Computed values

Crystal, Symmetry, Theory, Remark, Result
Pb2SnSr3Ba3Ge3, C2, r²SCAN+SOC, -, unit cell volume 836.3 Å³; number of atoms in the cell 24
ZrCsF5, P4/m, r²SCAN+rVV10, -, unit cell volume (Z = 1) 143.0 Å³
CO2, Pa-3, r²SCAN, -, unit cell volume 173.5 Å³; number of atoms in the cell 12; volume per atom 14.46 Å³
Co4NiV3Si4, Pm, PET-OMat-S (machine-learned potential), -, unit cell volume (Z = 1) 142.9 Å³
GeSi3O7, P3_2, HSE, -, unit cell volume (33 atoms) 443.5 Å³
layered MoLiO2, R-3m, vdW-DF-cx, -, "unit cell volume (hexagonal axes, Z = 3) 107.7 Å³"
InYBa3Sb4, C2/m, r²SCAN, -, unit cell volume (36 atoms) 1336 Å³; volume per atom 37.10 Å³
α-Na3PS4, -, OFR2, -, unit cell volume 330.2 Å³; number of formula units Z 2; volume per atom 20.64 Å³
Cd5Cu5Sr2, P-6m2, SevenNet-l3i5 (machine-learned potential), -, unit cell volume 254.7 Å³; number of formula units Z 1
AlSc2Se, R3m, GGA-PBEsol, -, unit cell volume (hexagonal axes) 248.8 Å³; number of atoms in the cell 12
ordered W0.25Mo0.75S2, P-6m2, HSE06+D3(BJ), -, unit cell volume (12 atoms) 200.0 Å³
InSb7, Im-3m, PET-OMAD-S (machine-learned potential), -, unit cell volume 414.6 Å³; number of formula units Z 2
MnGeO3, R3c, rigid-ion Morse (force field), doubtful, unit cell volume (hexagonal axes) 298.8 Å³; number of atoms in the cell 30
rhombohedral NbKO3, -, MACE-MPA-0 (machine-learned potential), -, "unit cell volume (hexagonal axes, Z = 3) 205.9 Å³; volume per atom 13.72 Å³"
MgBeHg2S4, I-42m, r²SCANh, -, unit cell volume (Z = 2) 345.5 Å³; volume per atom 21.59 Å³
PbSnSeTe, P4/nmm, MACE-MPA-0 (machine-learned potential), -, unit cell volume 251.3 Å³; number of formula units Z 2